First-principles data

Ag2F5 [P-1], (001) slab, F-terminated, with F and F beneath and, on the other side, F-terminated, with F and 2 Ag beneath / r2SCAN / mean surface energy: 0.52 J/m² / mean tensile surface stress averaged over directions: 0.6 N/m